r2SCAN gives Sr<sub>2</sub>Pd<sub>4</sub>Zn<sub>3</sub>Sn intermetallic (No. 115) an E above hull of 72 meV per atom, an E<sub>coh</sub> of 3.38 eV/atom, a DOS at the Fermi level of 0.40 per eV per atom, a Sommerfeld constant without mass enhancement of 9.4 mJ/(mol K²), a mass per unit volume of 7.43 g/cm³ and a formation energy with SOC of -0.609 eV/atom.

r2SCAN predicts that Ho4IrIn (F-43m) (remark: 4f levels left out) has an E above hull of 2 meV per atom, a DOS at the Fermi level of 0.59 per eV per atom, a Sommerfeld constant without mass enhancement of 8.28 mJ/(mol K²), a mass per unit volume of 10.37 g/cm³ and a formation energy with SOC of -0.705 eV/atom.

r2SCAN gives IrCu7Zn3 (Cm) an E above hull of 108 meV per atom, an E<sub>coh</sub> of 3.53 eV/atom, a DOS at the Fermi level of 0.33 per eV per atom, a Sommerfeld constant without mass enhancement of 8.6 mJ/(mol K²), a mass per unit volume of 9.85 g/cm³ and a formation energy with SOC of -0.005 eV/atom.

r2SCAN gives Ca<sub>8</sub>Rh<sub>2</sub>Cu intermetallic (No. 8) an E above hull of 77 meV per atom, an E<sub>coh</sub> of 3.03 eV/atom, a DOS at the Fermi level of 0.53 per eV per atom, a Sommerfeld constant without mass enhancement of 13.8 mJ/(mol K²) and a mass per unit volume of 2.97 g/cm³.